Simulation summary

According to revPBE, CdIn2S4 [Fd-3m] has a volume of the unit cell (56 atoms) of 1369 Å³.

At the r²SCAN+rVV10 level, C10H10N2O4 [P-1] shows a unit cell volume of 490.4 Å³ and a number of formula units Z of 2.

At the r²SCAN+rVV10 level, VSCl [C2/m] shows a conventional cell volume (Z = 4) of 240.0 Å³.

According to SevenNet-0+D3(BJ) (machine-learned potential), Hf2ZrSnO8 [I-42m] has a unit cell volume (Z = 2) of 273.7 Å³ and a volume per atom of 11.40 Å³.

According to optPBE-vdW, Si (elemental silicon) [Ia-3] has a unit cell volume of 300.6 Å³ and a number of atoms in the cell of 16.

At the r²SCAN level, EuHfZr2N4 [R-3m] shows a unit cell volume (hexagonal axes, Z = 3) of 308.2 Å³ and a volume per atom of 12.84 Å³.

At the r²SCAN level, LiAgO [I4/mmm] shows a cell volume V of 316.3 Å³ and a number of formula units Z of 8.

At the PBE level, RbNbMo2S3 [P2_1/m] shows a unit-cell volume of 335.6 Å³, a number of atoms in the cell of 14 and a volume per atom of 23.97 Å³.

According to r²SCAN+U+rVV10, MnIn2SnBr6 [P2_1/c] has a volume of the unit cell of 620.4 Å³, a number of atoms in the cell of 20 and a volume per atom of 31.02 Å³.

At the PBEsol level, BaSrZrSnO6 [F-43m] shows a conventional cell volume (40 atoms) of 561.2 Å³.

According to PET-MAD-S 1.6 (machine-learned potential), TaPt2 [Immm] has a unit cell volume (Z = 2) of 94.93 Å³.

At the HSE06+D3(BJ) level, Ca2IrNi [R3m] shows a unit cell volume (hexagonal axes, Z = 3) of 295.0 Å³.

At the PET-OMAD-S (machine-learned potential) level, Sr3Ag2Zn2P4 [P-3m1] shows a unit-cell volume (Z = 1) of 236.8 Å³ and a volume per atom of 21.53 Å³.

According to r²SCAN, SrGe2OF4 [I4/mmm] has a cell volume V (Z = 2) of 242.6 Å³ and a volume per atom of 15.16 Å³.

According to LDA, MoN (molybdenum mononitride) [P6_3/mmc] has a unit-cell volume (Z = 4) of 76.60 Å³.

According to PBEsol, Na2LiVS2Se2 [P2] has a volume of the conventional unit cell (Z = 1) of 285.0 Å³.

According to HSE06, TiNb3Co2Si4 [C2] has a unit cell volume (Z = 2) of 275.2 Å³ and a volume per atom of 13.76 Å³.

According to rev-vdW-DF2, Al5PAs4 [I-4m2] has a unit cell volume of 459.3 Å³, a number of formula units Z of 2 and a volume per atom of 22.96 Å³.

At the PBEsol level, KAsF6 (potassium hexafluoroarsenate(V)) [C2/m] shows a unit cell volume of 251.7 Å³ and a number of formula units Z of 2.

At the r²SCAN level, Ag15InGa4 [P4/mmm] shows a volume of the unit cell (20 atoms) of 344.4 Å³.

At the PBEsol level, Fe2PtNi [Pmmm] shows a unit-cell volume (Z = 1) of 48.64 Å³.

At the optB86b-vdW level, K2CaNI [P4/mmm] (remark: doubtful) shows a conventional cell volume (5 atoms) of 148.9 Å³.

At the r²SCAN level, In2TiO5 (indium titanate) [Pnma] shows a cell volume (32 atoms) of 380.8 Å³.

At the SevenNet-l3i5 (machine-learned potential) level, Zn3Al [Pm-3m] shows a unit cell volume (Z = 1) of 62.16 Å³.

According to MACE-MPA-0 (machine-learned potential), LaYNb2O8 [C2] has a unit-cell volume of 326.0 Å³ and a number of formula units Z of 2.

At the HSE06 level, Sc4P3Se [Pm-3m] shows a unit cell volume (Z = 1) of 151.4 Å³ and a volume per atom of 18.93 Å³.

At the PBEsol level, Mg2Ni4GeO8 [I4/mmm] shows a conventional cell volume (30 atoms) of 284.1 Å³.

At the PET-OMat-S (machine-learned potential) level, Li2CdTi6C3 [Cm] shows a unit cell volume of 359.9 Å³ and a number of formula units Z of 2.

At the PBEsol level, AlW [P3m1] shows a conventional cell volume of 93.49 Å³ and a number of atoms in the cell of 6.

According to r²SCAN, PdTeS [Pca2_1] has a unit cell volume of 297.7 Å³ and a number of atoms in the cell of 12.

According to r²SCAN, Ba4Hf3O10 [I4/mmm] has a cell volume (34 atoms) of 525.3 Å³.

According to r²SCAN, LaAu3Zn5 [P4/nmm] has a unit-cell volume (18 atoms) of 325.8 Å³ and a volume per atom of 18.10 Å³.